Simulation summary

crystal	symmetry	system	theory	remark	result
Sr2Pt3Al9	Cmcm	-	r²SCAN	-	reflectance (450 nm) 54 %; reflectance (550 nm) 54 %; reflectance (633 nm) 52 %; reflectance (650 nm) 52 %
tetragonal hafnium silicate	I4₁/amd, #141	phosphorus at the silicon position adjacent to aluminum at the silicon position	HSE06	Al_Si–P_Si(-2) has rearranged away from the named sites; Al_Si–P_Si(-4) has rearranged away from the named sites; some electrons of Al_Si–P_Si(-4) may be the host's own	transition level above valence band (-2/-4) 6.76 eV; transition level below conduction band (-2/-4) 0.48 eV
monoclinic La₂AuIn₂	C2/m, #12	-	r²SCAN	-	elastic constant (C46) 3.2 GPa
Sc2MgIn9	P4/mmm	-	r²SCAN	-	reflectance (450 nm) 68 %; reflectance (550 nm) 75 %; reflectance (633 nm) 77 %; reflectance (650 nm) 77 %
InTeS	P21/c	-	r²SCAN with spin–orbit coupling	The undoped crystal's own electrons and holes change the coefficient by 10 μV/K or more up to 10¹⁹ per cm³ at 300 K, up to 10²⁰ at 600 K and up to 10²⁰ at 900 K, and the second set's often at heavier doping and lower temperature too. Those values hang on the gap, and on giving electrons and holes the same relaxation time. r2SCAN usually makes a gap too narrow. HSE06 gives these bands a gap of 0.46 eV	undoped conductivity over relaxation time (third, 300 K) 0.29 ×10¹⁸ per Ω m s; undoped conductivity over relaxation time (third, 600 K) 2.2 ×10¹⁸ per Ω m s; undoped conductivity over relaxation time (third, 900 K) 5.7 ×10¹⁸ per Ω m s
Ti-terminated Ti₂AlN (0001)/TiN (001) interface	-	-	r²SCAN+rVV10	-	work of separation 3.13 J/m²; work of adhesion (at most twice the metal's surface energy) 3.13 J/m²; contact angle 41 degrees; spacing 2.08 Å
tetragonal LaGdZn₂As₂O₂	P4mm, #99	-	r²SCAN	-	mean Bader charge (La) 2.01 e; mean Bader charge (Gd) 2.06 e; mean Bader charge (Zn) 0.52 e; mean Bader charge (As) -1.20 e; mean Bader charge (O) -1.36 e
rhombohedral Sr₂Mg₃In	R3̄m, #166	-	r²SCAN	-	nearest neighbours (Mg–Mg) 3.15 Å; nearest neighbours (Mg–In) 3.19 Å; nearest neighbours (Sr–In) 3.69 Å